Task: estimate the r2SCAN meta-GGA result for KCuHfSe2S (Cmcm).
Answer: rms displacement at 298 K (Hf, a) 0.081 Å, rms displacement at 298 K (Hf, b) 0.103 Å, rms displacement at 298 K (Hf, c) 0.102 Å, rms displacement at 298 K (Se, a) 0.088 Å, rms displacement at 298 K (Se, b) 0.093 Å and rms displacement at 298 K (Se, c) 0.094 Å

Q: What does r2SCAN+rVV10 give for a cubic InAs(100)/cubic AlSb(100) stack, lattice match 2?
A: The shortest distance across is 2.50 Å.

Q: What does r2SCAN with HSE06 band edges give for Ti on the Pb site in pre-perovskite PTO (I4/m, No. 87) (remark: further charges may be stable)?
A: The transition level above valence band (+2/+1) is 2.87 eV.

Task: estimate the HISS result for PdPS (P213).
Answer: density of states within about 0.4 eV of the Fermi level 0.343 states/eV per atom

Q: What does r2SCAN+rVV10 shifted to the HSE06 gap give for C7H14CdN2O11P2 (P-1)?
A: The onset of direct absorption at 1 per μm is 3.76 eV, the calculated onset above band gap is 0.01 eV, the onset of direct absorption at 10 per μm is 3.81 eV, the direct absorption at 589 nm is 0.00 per μm and the efficiency of an ideal solar cell 0.5 μm thick by direct absorption is 0.4 %.

Q: What does r2SCAN+rVV10 give for a cubic Pb(111)/hexagonal Ru2B3(10-10) stack?
A: The work of separation is 2.09 J/m², the shortest distance across is 2.65 Å and the contact potential is -1.39 eV.

Q: What does HSE06+D3 give for SnCl3Br (Pmn2_1, No. 31)?
A: The lattice constant b is 6.940 Å, the lattice constant c is 6.586 Å, the density is 2.745 g/cm³, the mean distance to the nearest neighbour is 2.321 Å, the shortest distance from Cl to its first shell of neighbours is 2.294 Å and the longest distance from Cl to its first shell of neighbours is 2.295 Å.

Task: estimate the r2SCAN meta-GGA result for SnTiCo2 (P6_3/mmc, No. 194).
Answer: unscreened plasma energy of free electrons 1.86 eV, least unscreened plasma energy over polarisations 1.72 eV, lowest plasmon 14.66 eV, sunlight absorbed by an opaque piece 46 %, daylight through a 10 nm film 19 % and width of hyperbolic range 0.00 eV